Computed values

Q: What does GGA-PBEsol give for NiF3 in R-3, #148?
A: The total spin moment is 1.0 μB per formula unit.